GaMgNi (space group Imma, orthorhombic) | r²SCAN | imaginary part of the interband dielectric function at 0.5 eV: 66 | imaginary part of the interband dielectric function at 0.75 eV: 56 | imaginary part of the interband dielectric function at 1 eV: 32 | imaginary part of the interband dielectric function at 1.25 eV: 23 | imaginary part of the interband dielectric function at 1.5 eV: 23 | imaginary part of the interband dielectric function at 2 eV: 16
MnNTiV (space group I4mm, tetragonal) | r²SCAN | imaginary part of the interband dielectric function at 3 eV: 22 | imaginary part of the interband dielectric function at 5 eV: 8.6
Al4Ba2GaIn3 (space group P-4m2, tetragonal) | r²SCAN | imaginary part of the interband dielectric function at 3 eV: 16 | imaginary part of the interband dielectric function at 5 eV: 4.3
RhRuScTi (space group P4mm, tetragonal) | r²SCAN | imaginary part of the interband dielectric function at 0.5 eV: 69 | imaginary part of the interband dielectric function at 0.75 eV: 47 | imaginary part of the interband dielectric function at 1 eV: 43 | imaginary part of the interband dielectric function at 1.25 eV: 36 | imaginary part of the interband dielectric function at 1.5 eV: 29 | imaginary part of the interband dielectric function at 2 eV: 19
AlHfRh2 (space group P4/mmm, tetragonal) | r²SCAN | imaginary part of the interband dielectric function at 3 eV: 11 | imaginary part of the interband dielectric function at 5 eV: 14
Ca5Cu2Sn (space group I4/mcm, tetragonal) | r²SCAN | imaginary part of the interband dielectric function at 0.5 eV: 70 | imaginary part of the interband dielectric function at 0.75 eV: 52 | imaginary part of the interband dielectric function at 1 eV: 22 | imaginary part of the interband dielectric function at 1.25 eV: 13 | imaginary part of the interband dielectric function at 1.5 eV: 14 | imaginary part of the interband dielectric function at 2 eV: 15
B2Ru5TiZr2 (space group P4/mbm, tetragonal) | r²SCAN | imaginary part of the interband dielectric function at 0.5 eV: 30 | imaginary part of the interband dielectric function at 0.75 eV: 34 | imaginary part of the interband dielectric function at 1 eV: 22 | imaginary part of the interband dielectric function at 1.25 eV: 20 | imaginary part of the interband dielectric function at 1.5 eV: 18 | imaginary part of the interband dielectric function at 2 eV: 24
GaIrPtSc (space group Pmmm, orthorhombic) | r²SCAN | imaginary part of the interband dielectric function at 0.5 eV: 36 | imaginary part of the interband dielectric function at 0.75 eV: 19 | imaginary part of the interband dielectric function at 1 eV: 17 | imaginary part of the interband dielectric function at 1.25 eV: 20 | imaginary part of the interband dielectric function at 1.5 eV: 18 | imaginary part of the interband dielectric function at 2 eV: 14
C2GaZr4 (space group Cmcm, orthorhombic) | r²SCAN | imaginary part of the interband dielectric function at 3 eV: 13 | imaginary part of the interband dielectric function at 5 eV: 8.8
As2GeZr3 (space group Immm, orthorhombic) | r²SCAN | imaginary part of the interband dielectric function at 0.5 eV: 16 | imaginary part of the interband dielectric function at 0.75 eV: 11 | imaginary part of the interband dielectric function at 1 eV: 9.5 | imaginary part of the interband dielectric function at 1.25 eV: 10 | imaginary part of the interband dielectric function at 1.5 eV: 11 | imaginary part of the interband dielectric function at 2 eV: 13
Ag2YZn3 (space group P6/mmm, hexagonal) | r²SCAN | imaginary part of the interband dielectric function at 0.5 eV: 134 | imaginary part of the interband dielectric function at 0.75 eV: 46 | imaginary part of the interband dielectric function at 1 eV: 22 | imaginary part of the interband dielectric function at 1.25 eV: 15 | imaginary part of the interband dielectric function at 1.5 eV: 14 | imaginary part of the interband dielectric function at 2 eV: 8.9
LaPtSb (space group P63/mmc, hexagonal) | r2SCAN+rVV10 | imaginary part of the interband dielectric function at 3 eV: 13 | imaginary part of the interband dielectric function at 5 eV: 8.1
CoGaPdSc (space group F-43m, cubic) | r²SCAN | imaginary part of the interband dielectric function at 0.5 eV: 16 | imaginary part of the interband dielectric function at 0.75 eV: 12 | imaginary part of the interband dielectric function at 1 eV: 38 | imaginary part of the interband dielectric function at 1.25 eV: 38 | imaginary part of the interband dielectric function at 1.5 eV: 26 | imaginary part of the interband dielectric function at 2 eV: 14
BaRh2Si (space group Pmmn) | r²SCAN | imaginary part of the interband dielectric function at 3 eV: 12 | imaginary part of the interband dielectric function at 5 eV: 5.6
Sr2AuGe (space group P4/mmm) | r²SCAN | imaginary part of the interband dielectric function at 3 eV: 7.1 | imaginary part of the interband dielectric function at 5 eV: 4.3
Sc2Pd3Ag4 (space group C2/m) | r²SCAN | imaginary part of the interband dielectric function at 0.5 eV: 61 | imaginary part of the interband dielectric function at 0.75 eV: 32 | imaginary part of the interband dielectric function at 1 eV: 25 | imaginary part of the interband dielectric function at 1.25 eV: 18 | imaginary part of the interband dielectric function at 1.5 eV: 12 | imaginary part of the interband dielectric function at 2 eV: 15